First-principles data

At the r2SCAN+rVV10 level, Bi6SnSe10 (R-3m) shows a number of electrons in occupied 6s states per Bi atom of 2.0, a centroid of the occupied Bi 6s PDOS (E_VBM = 0) of -10.55 eV, a number of electrons in occupied 6p states per Bi atom of 2.3, a number of electrons in occupied 5s states per Sn atom of 1.9, a centroid of the occupied Sn 5s PDOS (E_VBM = 0) of -5.58 eV and a number of electrons in occupied 5p states per Sn atom of 1.7. According to r2SCAN meta-GGA, Cu2Zn3Ga (C2/m) has a number of electrons in occupied 4p states per Ga atom of 3.2 and a centroid of the occupied Ga 4p PDOS (E_F = 0) of -3.90 eV. According to r2SCAN meta-GGA, B2Fe5Ti2V (P4/mbm, no. 127) has a number of electrons in occupied 3d states per Ti atom of 2.9, a centroid of the occupied Ti 3d PDOS (E_F = 0) of -2.11 eV, a number of electrons in occupied 3d states per V atom of 3.9, a centroid of the occupied V 3d PDOS (E_F = 0) of -2.35 eV, a number of electrons in occupied 3d states per Fe atom of 6.9 and a centroid of the occupied Fe 3d PDOS (E_F = 0) of -1.92 eV. At the r2SCAN meta-GGA level, OScY2Zr (P4/mmm, no. 123) shows a number of electrons in occupied 2p states per O atom of 4.9 and a centroid of the occupied O 2p PDOS (E_F = 0) of -6.13 eV. According to r2SCAN meta-GGA, Ag3CuSr4 (Pmm2, no. 25) has a number of electrons in occupied 3d states per Cu atom of 9.9, a centroid of the occupied Cu 3d PDOS (E_F = 0) of -2.70 eV, a number of electrons in occupied 4d states per Ag atom of 9.9 and a centroid of the occupied Ag 4d PDOS (E_F = 0) of -5.09 eV. At the r2SCAN meta-GGA level, Pd8AlP2 (C2/m) shows a number of electrons in occupied 4d states per Pd atom of 9.2, a centroid of the occupied Pd 4d PDOS (E_F = 0) of -3.29 eV, a number of electrons in occupied 3p states per Al atom of 2.1, a centroid of the occupied Al 3p PDOS (E_F = 0) of -3.66 eV, a number of electrons in occupied 3p states per P atom of 3.4 and a centroid of the occupied P 3p PDOS (E_F = 0) of -5.56 eV. At the r2SCAN meta-GGA level, Ca3Ga3Mg (Cmcm, no. 63) shows a number of electrons in occupied 4s states per Ga atom of 1.5, a centroid of the occupied Ga 4s PDOS (E_F = 0) of -6.00 eV, a number of electrons in occupied 4p states per Ga atom of 3.1 and a centroid of the occupied Ga 4p PDOS (E_F = 0) of -1.70 eV. At the r2SCAN+U level, Cl6CoLi4 (Cc, no. 9) shows a number of electrons in occupied 3d states per Co atom of 7.2, a centroid of the occupied Co 3d PDOS (E_VBM = 0) of -2.62 eV, a number of electrons in occupied 3p states per Cl atom of 5.7 and a centroid of the occupied Cl 3p PDOS (E_VBM = 0) of -1.68 eV. At the r2SCAN meta-GGA level, GaPd2Sr2 (Immm, no. 71) shows a number of electrons in occupied 4d states per Pd atom of 9.5, a centroid of the occupied Pd 4d PDOS (E_F = 0) of -3.04 eV, a number of electrons in occupied 4s states per Ga atom of 1.5, a centroid of the occupied Ga 4s PDOS (E_F = 0) of -6.20 eV, a number of electrons in occupied 4p states per Ga atom of 2.6 and a centroid of the occupied Ga 4p PDOS (E_F = 0) of -2.24 eV. At the r2SCAN+rVV10 level, AgBr5Cs2Hg (Cmc21, no. 36) shows a number of electrons in occupied 4p states per Br atom of 5.6 and a centroid of the occupied Br 4p PDOS (E_VBM = 0) of -1.65 eV. According to r2SCAN meta-GGA, Y4MgAgZn2 (R-3m) has a number of electrons in occupied 4d states per Y atom of 2.4, a centroid of the occupied Y 4d PDOS (E_F = 0) of -1.55 eV, a number of electrons in occupied 4d states per Ag atom of 9.7, a centroid of the occupied Ag 4d PDOS (E_F = 0) of -5.37 eV, a number of electrons in occupied 3d states per Zn atom of 9.9 and a centroid of the occupied Zn 3d PDOS (E_F = 0) of -7.03 eV. At the r2SCAN meta-GGA level, TbTaO4 (C2/c) shows a number of electrons in occupied 5d states per Tb atom of 1.1, a centroid of the occupied Tb 5d PDOS (E_VBM = 0) of -2.88 eV, a number of electrons in occupied 5d states per Ta atom of 2.4, a centroid of the occupied Ta 5d PDOS (E_VBM = 0) of -3.43 eV, a number of electrons in occupied 2p states per O atom of 4.9 and a centroid of the occupied O 2p PDOS (E_VBM = 0) of -2.14 eV.